First-principles data

formula, symmetry, functional, result
hexagonal Y₅Ir₃, "P6₃/mcm, hexagonal", r²SCAN, cell volume 373.9 Å³; number of formula units Z 2; volume per atom 23.37 Å³
Na3LaCl6, R-3, GGA-PBEsol, cell volume (hexagonal axes) 842.4 Å³; number of atoms in the cell 30
hexagonal WMoSe₄, "P6̄m2, hexagonal", rev-vdW-DF2, cell volume 123.3 Å³; number of formula units Z 1; volume per atom 20.56 Å³
monoclinic Sr₂Bi₂O₅, "P2₁/m, monoclinic", r²SCAN, cell volume 341.3 Å³; number of atoms in the cell 18; volume per atom 18.96 Å³
tetragonal Fr₂NaGaCl₅F, "I4mm, tetragonal", GGA-PBEsol, cell volume 523.0 Å³; number of atoms in the cell 20; volume per atom 26.15 Å³
LaBi5O9, Cm, r2SCAN+rVV10, cell volume 495.9 Å³; number of atoms in the cell 30
tetragonal YPaGe₂O₈, "I4̄m2, tetragonal", r²SCAN, cell volume (Z = 2) 316.3 Å³; volume per atom 13.18 Å³
tetragonal CoFe₃, "P4/mmm, tetragonal", MACE-MPA-0 (machine-learned potential), cell volume 47.09 Å³; number of formula units Z 1
HgCl, I4/mmm, rev-vdW-DF2, cell volume (8 atoms) 220.5 Å³
monoclinic CeWO₃N, "Cc, monoclinic", r2SCAN+rVV10, cell volume 331.4 Å³; number of formula units Z 4
tetragonal GePbC₂, "P4̄m2, tetragonal", DFT-LDA, cell volume (Z = 1) 55.87 Å³
monoclinic AuP₅O₁₃, "P2₁, monoclinic", r2SCAN+rVV10, cell volume (76 atoms) 969.8 Å³
Y2ZrC2N, C2/m, GGA-PBEsol, cell volume 341.6 Å³; number of atoms in the cell 24
orthorhombic ScHfSi₂, "Amm2, orthorhombic", r²SCAN, cell volume (Z = 2) 139.0 Å³
beta-sulfur trioxide, -, r²SCAN, cell volume (16 atoms) 223.5 Å³
rock-salt SnS, Fm-3m, GGA-PBE, cell volume 200.1 Å³; number of formula units Z 4